- LuAs2O4Cl (P4/mmm, no. 123): PBEsol conventional cell volume 107.0 Å³, number of atoms in the cell 8
- AcI3 (I4/m): r2SCAN conventional cell volume (Z = 8) 1693 Å³, volume per atom 52.90 Å³
- SrPd2P4 (I4/mmm, no. 139): PET-OMat-S (machine-learned potential) conventional cell volume 275.4 Å³, number of formula units Z 2
- GaAl2N3 (P3m1, no. 156): PET-OMat-S+D3(BJ) (machine-learned potential) conventional cell volume 64.71 Å³, number of atoms in the cell 6
- In2PSb (P3m1, no. 156): PET-MAD-S 1.6 (machine-learned potential) conventional cell volume 120.5 Å³, number of formula units Z 1
- Co2Ag3Al2 (P-1, no. 2): MACE-MPA-0 (machine-learned potential) conventional cell volume (Z = 1) 102.9 Å³
- ZrNb2CN2 (I4/mmm, no. 139): HISS conventional cell volume 133.7 Å³, number of atoms in the cell 12, volume per atom 11.14 Å³
- Ca2Zn5Ga3 (Ibam, no. 72): r2SCAN conventional cell volume (Z = 4) 747.6 Å³
- RbKNb2O6 (I4mm, no. 107): PBEsol conventional cell volume 262.3 Å³, number of atoms in the cell 20, volume per atom 13.11 Å³
- lutetium orthoaluminate (LuAlO3) (R-3c, no. 167): PBEsol conventional cell volume (hexagonal axes, Z = 6) 291.8 Å³
- La4Fe4AlGa (C2, no. 5): HSEsol (remark: doubtful) conventional cell volume 452.9 Å³, number of atoms in the cell 20
- La2CH2 (I-4m2, no. 119): r2SCAN conventional cell volume 262.4 Å³, number of formula units Z 2
- RbNdS2 (P63mc, no. 186): r2SCAN conventional cell volume (8 atoms) 238.1 Å³, volume per atom 29.76 Å³
- TaRu4Al3 (P4/mmm, no. 123): HISS conventional cell volume 109.0 Å³, number of formula units Z 1
- xanthoconite (silver orthothioarsenite): r2SCAN conventional cell volume (Z = 8) 1220 Å³, volume per atom 21.78 Å³
- Pd8InSn2 (Immm, no. 71): PET-OMat-S (machine-learned potential) conventional cell volume 380.4 Å³, number of formula units Z 2
- Ti2I3Br3 (Pm, no. 6): r2SCAN+U+rVV10 conventional cell volume 266.7 Å³, number of formula units Z 1, volume per atom 33.34 Å³
- ScRhPdSn2 (P3m1): r2SCAN conventional cell volume (Z = 1) 98.60 Å³
- TlNaCu2Se2 (P-3m1, no. 164): r2SCAN conventional cell volume (6 atoms) 130.9 Å³
- Ti2GaAl (P4/mmm, no. 123): PET-OMat-S (machine-learned potential) conventional cell volume 64.03 Å³, number of atoms in the cell 4
- Tl3MoCl5 (Pc, no. 7): r2SCAN+U+rVV10 conventional cell volume 513.0 Å³, number of atoms in the cell 18
- TlAuSe (Cmcm, no. 63): r2SCAN conventional cell volume 355.8 Å³, number of formula units Z 4, volume per atom 29.65 Å³
- Sr4Sb4Bi3P (I4mm): r2SCAN conventional cell volume 832.7 Å³, number of atoms in the cell 24
- Cu2HgSnS4 (I-42m, no. 121): r2SCAN conventional cell volume (Z = 2) 341.4 Å³